Q: What does DFT (r2SCAN) give for Re3As7 in Im-3m?
A: The T_c (μ* = 0.10) is 19 K and the T_c (μ* = 0.16) is 14 K.

Q: What does DFT (r2SCAN) give for tetragonal Mo5Si3 in I4/mcm?
A: The T_c (μ* = 0.10) is 2.4 K and the T_c (μ* = 0.16) is 0.62 K.

Task: estimate the DFT (r2SCAN) result for tetragonal Nb3Si2 in P4/mbm.
Answer: T_c (μ* = 0.10) 7.0 K and T_c (μ* = 0.16) 3.5 K

Task: estimate the DFT (r2SCAN) result for cubic Li2PdGa in F-43m.
Answer: T_c (μ* = 0.10) 0.93 K and T_c (μ* = 0.16) 0.19 K

Task: estimate the DFT (r2SCAN) result for orthorhombic Ti4C3O in Cmmm.
Answer: T_c (μ* = 0.10) 1.2 K and T_c (μ* = 0.16) 0.12 K

Task: estimate the DFT (r2SCAN) result for CsCl-type MgRh.
Answer: T_c (μ* = 0.10) 0.00 K and T_c (μ* = 0.16) 0.00 K

Task: estimate the DFT (r2SCAN) result for monoclinic Zr3C2O in C2/m.
Answer: T_c (μ* = 0.10) 1.9 K and T_c (μ* = 0.16) 0.31 K

Q: What does DFT (r2SCAN) give for tetragonal ZrTiN2 in P4/mmm?
A: The T_c (μ* = 0.10) is 20 K and the T_c (μ* = 0.16) is 14 K.

Task: estimate the PBEsol + spin-orbit coupling result for tetragonal LaIr2GeSi in I4mm.
Answer: T_c (μ* = 0.10) 0.00 K and T_c (μ* = 0.16) 0.00 K

Q: What does PBEsol + spin-orbit coupling give for tetragonal LaHf2Ir2 in I4/mmm?
A: The T_c (μ* = 0.10) is 1.2 K and the T_c (μ* = 0.16) is 0.36 K.

Q: What does DFT (r2SCAN) give for monoclinic Ga2Ti7O6 in C2/m?
A: The T_c (μ* = 0.10) is 0.79 K and the T_c (μ* = 0.16) is 0.00 K.

Q: What does DFT (r2SCAN) give for monoclinic Sc5AsS5 in C2/m?
A: The T_c (μ* = 0.10) is 0.00 K and the T_c (μ* = 0.16) is 0.00 K.

Task: estimate the PBEsol + spin-orbit coupling result for cubic Pt3In7 in Im-3m.
Answer: T_c (μ* = 0.10) 0.00 K and T_c (μ* = 0.16) 0.00 K

Task: estimate the PBEsol + spin-orbit coupling result for B19 MoPt.
Answer: T_c (μ* = 0.10) 2.4 K and T_c (μ* = 0.16) 0.67 K

Task: estimate the DFT (r2SCAN) result for tetragonal Hf3Si2 in P4/mbm.
Answer: T_c (μ* = 0.10) 0.78 K and T_c (μ* = 0.16) 0.11 K

Q: What does DFT (r2SCAN) give for hexagonal LaIr3B2 in P6/mmm?
A: The T_c (μ* = 0.10) is 5.0 K and the T_c (μ* = 0.16) is 3.2 K.